TaPt2 (space group Cmcm)
functional: DFT (r2SCAN)
bulk modulus: 265 GPa

CuNi4Se8 (space group F-43m)
functional: DFT (r2SCAN)
bulk modulus: 64 GPa

Rb2Pt(IO3)6 (space group R-3)
functional: DFT (r2SCAN)
bulk modulus: 28 GPa

Lu2Cu2O5 (space group Pna21)
functional: r2SCAN+U
bulk modulus: 139 GPa

Y2FeIr4B4 (space group Fmmm)
functional: DFT (r2SCAN)
bulk modulus: 218 GPa

antiperovskite Sr3SnO (space group Pm-3m)
functional: r2SCAN+rVV10
bulk modulus: 51 GPa

Al2In2AsBi3 (space group Pmm2)
functional: DFT (LDA)
bulk modulus: 47 GPa

Ti3Mo5 (space group Cmmm)
functional: EAM (force field)
bulk modulus: 193 GPa

Rh2Sb (space group Pnma)
functional: DFT (r2SCAN)
bulk modulus: 182 GPa

HoGaO3 (space group Pnma)
functional: DFT (r2SCAN)
bulk modulus: 206 GPa

TiTaO4 (space group P2_1/c)
functional: r2SCAN+U
bulk modulus: 226 GPa

BaVO3 (space group P2_1/m)
functional: DFT-PBEsol
bulk modulus: 78 GPa

YFe2Ge2 (space group I4/mmm)
functional: DFT (r2SCAN)
bulk modulus: 113 GPa

BaNi3V2O8(OH)2 (space group R-3m)
functional: r2SCAN+U
bulk modulus: 102 GPa

L12 NbRh3
functional: rVV10
bulk modulus: 241 GPa

NiTi2Te4 (space group C2/m)
functional: DFT (r2SCAN)
bulk modulus: 47 GPa

YZrNi4Al2 (space group P-6m2)
functional: DFT-PBEsol
bulk modulus: 128 GPa

Ag2S (space group Cmcm)
functional: DFT (r2SCAN)
bulk modulus: 35 GPa

Sr2Rh5InSi2 (space group P4/mbm)
functional: DFT (r2SCAN)
bulk modulus: 117 GPa

TaNb6Pd (space group I4/mmm)
functional: hybrid DFT (HSE06)
bulk modulus: 191 GPa

Sr3Ni2Zn2P4 (space group P-3m1)
functional: DFT (r2SCAN)
bulk modulus: 78 GPa

Y2MnIr3P4 (space group P-4m2)
functional: DFT (r2SCAN)
bulk modulus: 163 GPa

wurtzite beryllium oxide (space group P6_3mc)
functional: DFT (r2SCAN)
bulk modulus: 225 GPa
measured: bulk modulus 220.1 GPa (wurtzite)

Y3Fe6Co2Ni (space group R-3m)
functional: DFT (r2SCAN)
bulk modulus: 113 GPa